Simulation summary

BaMnF₄ (space group Cmc2₁, no. 36) by HSE06 hybrid DFT (remark: not the ground state) -> conventional cell volume (24 atoms) 389.5 Å³, volume per atom 16.23 Å³
zinc-blende ZnSe (space group F4̄3m, no. 216) by LAK -> conventional cell volume (8 atoms) 190.0 Å³
zinc-blende BN by PET-OMat-S (machine-learned potential) -> conventional cell volume (Z = 4) 47.55 Å³
LaAl₃Te₆ (space group P2, no. 3) by r²SCAN+rVV10 -> conventional cell volume (Z = 8) 2672 Å³
Pt2AuAg8 (space group C2/m) by EAM (force field) -> conventional cell volume 358.2 Å³, number of atoms in the cell 22, volume per atom 16.28 Å³
ordered Cd₀.₅Zn₀.₅Te (space group Pmn2₁, no. 31) by bond-order (force field) -> conventional cell volume 244.7 Å³, number of atoms in the cell 8, volume per atom 30.58 Å³
Ag₈In₃O₆ (space group P3̄, no. 147) by r2SCAN meta-GGA -> conventional cell volume (17 atoms) 248.7 Å³
Al₄V₃C₆ (space group R3̄m, no. 166) by SevenNet-l3i5 (machine-learned potential) -> conventional cell volume (hexagonal axes) 396.2 Å³, number of formula units Z 3
beta-HgS (space group F-43m) by DFT-LDA -> conventional cell volume (8 atoms) 198.3 Å³
Ba₂PdH₄ (space group Pnma, no. 62) by r²SCAN+rVV10 -> conventional cell volume 490.3 Å³, number of formula units Z 4
Ir₂Sn₃Bi₃ (space group R3̄, no. 148) by r2SCAN meta-GGA -> conventional cell volume (hexagonal axes) 1320 Å³, number of formula units Z 6
NbIrS₄ (space group Pmn2₁, no. 31) by r²SCAN+rVV10 -> conventional cell volume (24 atoms) 462.5 Å³
In₃Al₂P₅ (space group R3̄m, no. 166) by DFT (PBEsol) -> conventional cell volume (hexagonal axes) 557.0 Å³, number of formula units Z 3
ordered Na₀.₅Li₀.₅Pd (space group P6̄m2, no. 187) by r2SCAN meta-GGA -> conventional cell volume (4 atoms) 61.40 Å³
CaHf₂Ir₂ (space group Fmmm, no. 69) by BEEF-vdW -> conventional cell volume 448.6 Å³, number of atoms in the cell 20
ZrAuAg₂ (space group Pmm2, no. 25) by WC -> conventional cell volume (Z = 1) 72.53 Å³, volume per atom 18.13 Å³